r2SCAN+rVV10 predicts that triclinic CuPt$_{2}$F$_{12}$ (P-1) has a total spin moment per formula unit of 3.0 μB.
PBEsol predicts that orthorhombic LaAgPd$_{5}$ThS$_{8}$ (Pmm2) has a total spin moment per formula unit of 0.00 μB.
r2SCAN gives FeCo14Ga (Cmmm) a total spin moment per formula unit of 29.18 μB.
r2SCAN+rVV10 gives chalcopyrite LiAlTe$_{2}$ a total spin moment per formula unit of 0.00 μB.